HSE06+SOC gives electrons in Ba2Pd(AsO4)2 (C2/m) a Seebeck coefficient S at T = 600 K and doping concentration 1e+18 cm⁻³ of -742 uV/K, a Seebeck coefficient S at T = 600 K and doping concentration 1e+19 cm⁻³ of -543 uV/K, a Seebeck coefficient S at T = 600 K and doping concentration 1e+20 cm⁻³ of -344 uV/K and a Seebeck coefficient S at T = 600 K and doping concentration 1e+21 cm⁻³ of -137 uV/K. r2SCAN gives orthorhombic CuSScSrTe2 (Cmcm) a Cu 3d orbital occupancy per atom of 9.8, a VBM-referenced center of mass of the occupied Cu 3d partial DOS of -2.38 eV, a Sc 3d orbital occupancy per atom of 1.7, a VBM-referenced center of mass of the occupied Sc 3d partial DOS of -2.80 eV, a Te 5s orbital occupancy per atom of 1.8 and a VBM-referenced center of mass of the occupied Te 5s partial DOS of -11.15 eV.